According to r2SCAN, recoil-free γ-ray resonance absorption by iridium-193 in Ca$_{2}$Ir$_{4}$GeP$_{3}$ (P$\bar{4}$m2, tetragonal) has a mean isomer shift against Ir metal of -0.03 mm/s.
According to r2SCAN, recoil-free γ-ray resonance absorption by iridium-193 in La$_{6}$RuIr$_{2}$Au (R3, rhombohedral) has a mean isomer shift against Ir metal of 3.45 mm/s.
According to r2SCAN, recoil-free γ-ray resonance absorption by iridium-193 in VIr$_{2}$Pt (Ama2, orthorhombic) has a mean isomer shift against Ir metal of 0.49 mm/s.
At the r2SCAN level, recoil-free γ-ray resonance absorption by iridium-193 in Co$_{4}$Ir$_{3}$ (Immm, orthorhombic) shows a mean isomer shift against Ir metal of 0.63 mm/s.